With PBE, we obtain for Ni2ZnGe in P21 a magnetic moment per formula unit of 0.00 μB.

Calculations on β1-Ni3Si with r2SCAN yield a magnetic moment of 0.00 μB per formula unit.

Calculations on triclinic Li2MnNpO6 in P1, #1 with r2SCAN+U yield a magnetic moment of 4.0 μB per formula unit.

Calculations on monoclinic YScSi2O4N2 in C2/c, #15 with r2SCAN yield a magnetic moment of 0.00 μB per formula unit.

With PBE+U, we obtain for SrScFe2O5 in Pmma (remark: another spin order may be lower) a magnetic moment per formula unit of 1.00 μB.

With PBEsol+SOC, we obtain for trigonal Li3CeSb2 in P-3m1, #164 (remark: other calculations of this phase find no net moment) a total spin moment of 0.89 μB per formula unit.

Calculations on hexagonal Yb3AuIn3Ge2 in P-62m, #189 with r2SCAN yield a magnetic moment of 0.00 μB per formula unit.

With r2SCAN+rVV10, we obtain for trigonal V4TiSSe9 in P3m1, #156 (remark: another spin order may be lower) a magnetic moment of 4.21 μB/formula unit.

Calculations on La3PtGe3 in C2/m with r2SCAN yield a net magnetic moment of 0.86 μB per formula unit.

Calculations on hexagonal Ta4Zn3 in P6/mmm, #191 with r2SCAN yield a M_tot of 0.00 μB per formula unit.

Calculations on hexagonal Cs3Sb in P6_3/mmc, #194 with r2SCAN+rVV10 yield a net magnetic moment of 0.00 μB per formula unit.

With LDA, we obtain for Mn2GaAl2Ge in P4mm (remark: another spin order may be lower) a magnetic moment of 3.99 μB per formula unit.

With r2SCAN, we obtain for K2Pt3PuO12 in R-3m a total magnetic moment of 2.00 μB per formula unit.

With r2SCAN, we obtain for orthorhombic ScOs2Si2 in Pbcm, #57 a magnetic moment of 0.00 μB/formula unit.

With PBEsol, we obtain for cubic MnNi2Li in Fm-3m, #225 a magnetic moment of 4.11 μB per formula unit.

Calculations on orthorhombic Hf2BeB in Amm2, #38 with PBEsol yield a total spin moment per formula unit of 0.00 μB.

With r2SCAN, we obtain for Cu3PS4 in P-43m a net magnetic moment of 0.00 μB per formula unit.

With r2SCAN, we obtain for cubic YMoAlC in F-43m, #216 a total magnetic moment per formula unit of 0.00 μB.

With PBEsol+SOC, we obtain for tetragonal YbMn2Pb2 in I4/mmm, #139 (remark: not the ground state; 4f moments left out) a total spin moment of 5.24 μB per formula unit.

Calculations on CeHfO4 in P21 with r2SCAN yield a magnetic moment of 0.00 μB/formula unit.

Calculations on L10 NiFe in P4/mmm, #123 with HISS (remark: doubtful: the cell isn't fully relaxed) yield a total spin moment per formula unit of 4.20 μB.

Calculations on triclinic Co2Pd3Pt5Cu6 in P1, #1 with HSE06 (remark: another spin order may be lower) yield a magnetic moment of 5.49 μB per formula unit.

Calculations on monoclinic Bi2O5 in C2/c, #15 with r2SCAN yield a magnetic moment of 0.00 μB/formula unit.

Calculations on RuAgCu2 in P3m1 with HSE06 (remark: doubtful; another spin order may be lower) yield a magnetic moment of 1.40 μB per formula unit.